Crystal & Symmetry & Case & Method & Remark & Result \\
\hline
amorphous Si0.51Mg0.4Ta0.09Ox & - & - & HSE & a learned potential made the glass & calculated gap with tail states 5.463 eV \\
CsCl-type YAl & - & - & GGA-PBEsol & - & Poisson's ratio (Hill average) 0.259 \\
BaCaAuAg & F-43m & - & r2SCAN+SOC & - & density of states within about 0.2 eV of the Fermi level 0.637 states/eV per atom; mean Fermi velocity 4.942 10⁵ m/s \\
InCu2Sn4 & R-3m & (11-20) in-plane biaxial strain of +2% & HSE12 & - & density of states within about 0.2 eV of the Fermi level 0.319 states/eV per atom; energy relative to the unstrained cell 2.914 meV/atom; mean in-plane stress, positive in tension 0.955 GPa \\
V2FePtN & P4/mmm & - & r²SCAN & - & colour CIELAB (L*) 80; colour CIELAB (a*) 0.00; colour CIELAB (b*) 3; colour CIELAB (C*) 3 \\
NaCaIrH6 & F-43m & - & r²SCAN & - & elastic constant (C11) 89.0 GPa; elastic constant (C12) 26.1 GPa; elastic constant (C44) 33.0 GPa \\
Cs3Ag & Cmcm & - & r²SCAN & the magnetic order is undecided & largest atomic moment 0.04 μB; magnetisation 0.01 T \\
MgNi6As4 & P-6m2 & - & r²SCAN & - & bulk modulus 152 GPa \\